{"compound": "trigonal Al1 Ba1 H1 Si1", "space_group": "P3m1", "method": "DFT (r2SCAN)", "band gap pressure coefficient [meV/GPa]": 0.6, "computed volume deformation potential of the band gap aV [eV]": -0.03, "computed logarithmic volume derivative of the minimum direct bandgap [eV]": -0.70, "B [GPa]": 51.0}